Simulation summary

When amorphous 78.5TiO2·7.5Ta2O5·14ZnO is calculated with r2SCAN+rVV10 (remark: a learned potential made the glass), the harmonic c_V at 500 K is 0.649 J/g·K and the harmonic c_V at 600 K is 0.673 J/g·K. We ran r2SCAN+rVV10 on amorphous Ga12Ge25Se63 (remark: a learned potential made the glass) and found that its harmonic c_V at 500 K is 0.320 J/g·K and its harmonic c_V at 600 K is 0.322 J/g·K.